First-principles data

monoclinic Ga3Mo2Nb4C3 [C2/c] / DFT-r2SCAN / electric field gradient Vzz at Mo: -1.20 ×10²¹ V/m² / asymmetry parameter of the electric field gradient at Mo: 0.41 / magnitude of the Mo quadrupole coupling constant: 0.637 MHz / highest-frequency Mo NQR line: 0.185 MHz